## melt-quenched amorphous As0.39Te0.33Se0.28
r²SCAN+rVV10 results
remark: a learned potential made the glass; this method failed its lab check; its conductivities tend to be low
Allen–Feldman κ at 600 K: 0.138 W/m-K

## melt-quenched amorphous Zr0.81Ta0.19O2.1
r²SCAN+rVV10 results
remark: a learned potential made the glass; this method failed its lab check; its conductivities tend to be low
Allen–Feldman κ at 600 K: 1.16 W/m-K

## melt-quenched amorphous Se0.71As0.29
r²SCAN+rVV10 results
remark: a learned potential made the glass; this method failed its lab check; its conductivities tend to be low
Allen–Feldman κ at 100 K: 0.131 W/m-K
Allen–Feldman κ at 150 K: 0.138 W/m-K
Allen–Feldman κ at 200 K: 0.142 W/m-K
Allen–Feldman κ at 250 K: 0.143 W/m-K
Allen–Feldman κ at 400 K: 0.145 W/m-K
Allen–Feldman κ at 500 K: 0.146 W/m-K

## melt-quenched amorphous Zn0.36Sn0.31In0.2W0.13O1.67
r²SCAN+rVV10 results
remark: a learned potential made the glass; this method failed its lab check; its conductivities tend to be low
Allen–Feldman κ at 600 K: 0.820 W/m-K